DFT results

Y<sub>6</sub>TaO<sub>12</sub> (R-3) | MACE-MPA-0 (machine-learned potential) | Hill-averaged shear modulus G<sub>H</sub> 64.83 GPa | isotropic Young's modulus in the Voigt–Reuss–Hill (VRH) scheme 169.0 GPa | stiffness matrix element C11 228.7 GPa | stiffness matrix element C12 104.2 GPa | stiffness matrix element C13 93.46 GPa | stiffness matrix element C33 248.1 GPa
Lu<sub>4</sub>CTe<sub>3</sub> (Cmmm) | r2SCAN meta-GGA | density of states within about 0.2 eV of the Fermi energy 0.299 states/eV per atom
amorphous Si81H19 at 2.066 g/cm³ | r²SCAN+rVV10 (remark: a learned potential made the glass) | E-modulus 84.796 GPa | ⟨CN⟩ 3.986 | average bond length 2.357 Å | formation energy relative to the pure elements 0.231 eV/atom | mean normal stress (positive in compression) -0.075 GPa
PtSeS/ZrS<sub>2</sub> vdW heterojunction | HSE06 with r²SCAN's spin-orbit shift | computed band gap of the bottom layer 1.981 eV | computed band gap of the top layer 2.111 eV
Be2TeSe (I-42d) | r2SCAN meta-GGA | thermal expansion coefficient along the a axis at 300 K 7.8 10⁻⁶/K | b-axis CTE at 300 K 7.8 10⁻⁶/K | axial thermal expansivity α<sub>c</sub> at 300 K 8.6 10⁻⁶/K
KNa<sub>3</sub>WO<sub>5</sub> (C2/m) | r2SCAN meta-GGA | maximum phonon wavenumber 858 cm^-1 | ω<sub>LO</sub>,max at Γ 858 cm^-1 | average phonon frequency ⟨ω⟩ 313 cm^-1 | Debye temperature Θ<sub>D</sub> based on the mean phonon frequency ⟨ω⟩ 601 K | largest gap in the vibrational density of states (VDOS) 77 cm^-1 | zero-point energy 58.2 meV atom⁻¹
Sc<sub>2</sub>RuGaC (P4/mmm) | r2SCAN meta-GGA | real dielectric function ε<sub>1</sub>(633 nm) -0.59 | optical dielectric constant (imaginary part, 633 nm) 20
Pb6Sn2Se2AsTe5 (Cm), far pair | HSE06 hybrid DFT | computed largest E<sub>g</sub> near the Fermi energy 0.574 eV | computed energy separation between the highest filled and lowest empty states 0.000 eV